DFT results

Task: estimate the DFT-PBEsol result for HfPd5 (Cmmm).
Answer: ΔH_f -0.6 eV atom⁻¹

Q: What does r2SCAN+D4 give for arsenic triselenide (As2Se3) (Pna2_1, orthorhombic)?
A: The exfoliation energy per unit area is 15.8 meV Å⁻² and the exfoliation energy without dispersion correction is 5.9 meV Å⁻².

Task: estimate the DFT-r2SCAN result for CuFe2Pd6 (Fmmm, orthorhombic).
Answer: bulk modulus B 176 GPa

Q: What does r2SCAN+rVV10 give for Bi4LaScY2 (P2/m, monoclinic)?
A: The Fermi-level DOS including spin-orbit effects is 0.16 per eV per atom.

Task: estimate the DFT-r2SCAN result for a neutral barium-site vacancy (V_Ba) in AlBaGe (P-6m2, hexagonal) (24 atoms per supercell).
Answer: mean density of states in a window of roughly ±0.4 eV centred on E_F 0.425 states/eV per atom

Q: What does DFT-r2SCAN give for Pd14InBi (P4/mmm)?
A: The Fermi-level DOS including spin-orbit effects is 0.98 per eV per atom.

Task: estimate the DFT-r2SCAN result for Nb5Ga3 (I4/mcm).
Answer: phonon contribution to the Helmholtz free energy (T = 50 K) 33 meV atom⁻¹, phonon contribution to the Helmholtz free energy (T = 100 K) 30 meV atom⁻¹, phonon contribution to the Helmholtz free energy (T = 200 K) 14 meV atom⁻¹, phonon contribution to the Helmholtz free energy (T = 298 K) -14 meV atom⁻¹, phonon contribution to the Helmholtz free energy (T = 600 K) -140 meV atom⁻¹ and phonon contribution to the Helmholtz free energy (T = 1000 K) -367 meV atom⁻¹

Q: What does r2SCAN+rVV10 give for amorphous (B2O3)0.527(CaO)0.473 (remark: a learned potential made the glass)?
A: The 300 K min. thermal conductivity (Cahill-Pohl) is 1.1 W/(m K), the high-temperature limit of the Cahill-Pohl minimum thermal conductivity is 1.3 W/(m K), the longitudinal elastic wave speed is 5.79 km s⁻¹ and the v_T is 3.01 km s⁻¹.

Q: What does DFT-r2SCAN give for ZrMo2 on a 6H-SiC(0001) substrate?
A: The interface energy per unit area is 0.64 J/m².

Q: What does PET-OMat-S+D3(BJ) (machine-learned potential) give for a 2D sheet of SSb2Se2 (R3m, rhombohedral) (2-layer stack)?
A: The energy of cleavage is 0.4 J/m².

Q: What does r2SCAN+rVV10 give for ordered Hg0.5Cd0.5S (R-3m, rhombohedral)?
A: The formation energy relative to the convex hull is 106 meV atom⁻¹, the cohesive energy (E_coh) is 2.46 eV atom⁻¹, the density is 6.03 g/cm^3 and the formation energy with SOC is -0.416 eV atom⁻¹.

Q: What does DFT-PBEsol give for a (1 0 0) slab of FePt2Ta (I4/mmm, tetragonal) (film thickness 5.7 Å)?
A: The mean nearest-neighbour distance is 2.670 Å, the slab thickness between the outermost nuclei is 3.817 Å and the minimum nearest-neighbour distance is 2.624 Å.

Task: estimate the DFT-r2SCAN result for AgCs2F6Sc (Fm-3m, cubic).
Answer: a-axis length 8.973 Å

Task: estimate the DFT-r2SCAN result for CaSn(SO4)3 (R3c).
Answer: optical permittivity ε_opt 2.39, ionic dielectric constant ε_ion 3.59, refractive index 1.55, n_max − n_min 0.000, below-gap reflectance 0.046 and electronic polarizability volume 19.6 Å³ per formula unit

Task: estimate the PET-OMAD-S+D3(BJ) (machine-learned potential) result for a 2D sheet of STeW (Pmma, orthorhombic) (2-layer stack).
Answer: energy of cleavage 1.0 J/m²

Task: estimate the r2SCAN+U result for Ca2MnO6Sb (P2_1/m, monoclinic) (T = 600 K).
Answer: frequency at which the normalised accumulated lattice thermal conductivity for 100 nm crystallites reaches 50% 84 cm^-1 and frequency at which the normalised accumulated lattice thermal conductivity for 100 nm crystallites reaches 90% 403 cm^-1

Task: estimate the DFT-r2SCAN result for SmSF (P4/nmm) (at 600 K).
Answer: κ_L,a 2.8 W/(m K), LTC along the b-axis 2.8 W/(m K) and phonon thermal conductivity parallel to c 2.4 W/(m K)

Q: What does r2SCAN with HSE06 band edges give for a phosphorus-site vacancy (V_P) in BeMgP4Sn2 (I-4, tetragonal)?
A: The emission linewidth at 300 K for hole capture by the -1 charge state is 0.26 eV.

Task: estimate the DFT-r2SCAN result for TlAs2O6 (P-31m).
Answer: formation energy relative to the convex hull 0.0 meV atom⁻¹, cohesive energy (E_coh) 4.00 eV atom⁻¹, density 6.53 g/cm^3 and formation energy with SOC -1.218 eV atom⁻¹

Task: estimate the DFT-r2SCAN result for La2Au3Al (Fmmm).
Answer: mean imaginary part of the interband dielectric function from 800 to 2500 nm 40

Task: estimate the DFT-r2SCAN result for CsF5S (P2_1/m, monoclinic).
Answer: electron effective mass m_n* (density of states) 4.3 m_0, effective conduction band density of states (300 K) 2.2e+20 cm⁻³, energy distance from the lowest conduction band to the next 0.26 eV, hole effective mass 15 m_0, effective hole mass for density of states calculations 13 m_0 and hole effective density of states (Nv) at 300 K 1.1e+21 cm⁻³

Task: estimate the HSE06 with spin-orbit coupling result for Cs2Pb2Po(CO3)F2 (P-6m2).
Answer: HSE06 band gap including spin-orbit coupling 0.19 eV and difference between the minimum direct gap and the fundamental gap (HSE06+SOC) 0.00 eV

Task: estimate the HSE06 + spin-orbit coupling result for conduction-band electrons in monoclinic Nb12O33W.
Answer: peak τ-scaled power factor σS²/τ at 300 K 4.7 ×10¹⁰ W/(m K² s), peak τ-scaled power factor σS²/τ at 600 K 7.8 ×10¹⁰ W/(m K² s) and peak τ-scaled power factor σS²/τ at 900 K 11 ×10¹⁰ W/(m K² s)

Task: estimate the DFT-r2SCAN result for Cd4Er (Imma, orthorhombic).
Answer: ΔH_f -0.2 eV atom⁻¹